Compound & Space group & System & Theory & max. power factor/τ (T = 300 K) [×10¹⁰ W/(m K² s)] & max. power factor/τ (T = 600 K) [×10¹⁰ W/(m K² s)] & max. power factor/τ (T = 900 K) [×10¹⁰ W/(m K² s)] \\
\hline
cubic Ca1 In2 O4 & Fd$\bar{3}$m & p-type conduction & r²SCAN + SOC & 38 & 42 & 39 \\